DFT results

KAlSeS (P-1, no. 2), ordered, space group P-1, 71% unlike pairs
functional: PBE0
remark: doubtful: it includes the strain energy of another functional's geometry
total-energy difference E − E(ordered C2): -0.959 meV per atom